Crystal; Symmetry; Method; Result
barium titanium selenide (BaTiSe3); P63/mmc; r2SCAN+rVV10; "conventional cell volume (10 atoms) 257.0 Å³; volume per atom 25.70 Å³"
SrYCuS3; Cmcm; PET-OMat-S (machine-learned potential); "conventional cell volume 524.9 Å³; number of atoms in the cell 24"
MgPNS2; I41/a; r2SCAN+rVV10; "conventional cell volume 1519 Å³; number of formula units Z 16"
CuPd2Ca2; Fdd2; PBEsol; "conventional cell volume 804.6 Å³; number of atoms in the cell 40"
AuCu3Sn4; C2/m; PBEsol; "conventional cell volume (Z = 2) 309.3 Å³; volume per atom 19.33 Å³"
Sn3Hg4; R-3m; r2SCAN; "conventional cell volume (hexagonal axes) 550.4 Å³; number of formula units Z 3; volume per atom 26.21 Å³"
ordered Ga0.5Al0.5P0.25Sb0.75; Cm; PBEsol; "conventional cell volume (16 atoms) 428.4 Å³; volume per atom 26.78 Å³"
SbAsTeSeS; P21/c; HSE06+D3; "conventional cell volume (20 atoms) 515.8 Å³; volume per atom 25.79 Å³"